DFT results

vdW-DF3-opt2 run on ThRh3 [Pm-3m] finished: magnetic moment per formula unit = 0.00 μB
r2SCAN run on CsCu3Se3 [No. 223] finished: net magnetic moment = 0.00 μB per formula unit
r2SCAN+U+rVV10 run on Co8AlTi3TcSi16O51 [P1] (remark: the magnetic order is undecided) finished: total magnetic moment per formula unit = 24.0 μB
r2SCAN+U+rVV10 run on K2WMo2O10 [No. 19] finished: net magnetic moment = 0.00 μB per formula unit